Calculated properties

Q: What does HSE give for C on O's site next to interstitial F in monoclinic ZrO2 (P21/c) (remark: C_O–F_i(+4) can rearrange into a lower defect; C_O–F_i can rearrange into a lower defect; shallow levels aren't counted)?
A: The highest stable charge is 4 e.